crystal, symmetry, system, theory, result, experiment
ZrO2, P42/nmc, -0.75% biaxial strain in the (110) plane, PBE, static dielectric constant 72.5, "unstrained ZrO2 (tetragonal, P42/nmc): static permittivity = 26 (ceramic, 298 K, at 100 kHz)"
beta-NaN₃, -, 7.5 GPa, PBEsol, volume 11.9 Å³/atom, -
nitratine (NaNO3), R-3c, +0.75% shear strain between [0001] and [11-20], LDA, theoretical smallest direct gap 3.205 eV, -
trigonal ZnYCCl, "P-3m1, #164", -, HSE06+D3, theoretical band gap 2.57 eV, -
SrH2, Fm-3m, -, r2SCAN+rVV10, mean electron effective mass 0.51 m_e, -
rhombohedral SiF, "R-3m, #166", -, r2SCAN+rVV10, volume 18.5 Å³/atom, -
tetragonal NbTa₂TiC₄, "I-4m2, #119", -, r2SCAN, density of states within about 0.2 eV of the Fermi level 0.305 states/eV per atom, -
trigonal CdCuSeI, "P-3m1, #164", -, r2SCAN+D4, density 5.69 g/cm³, -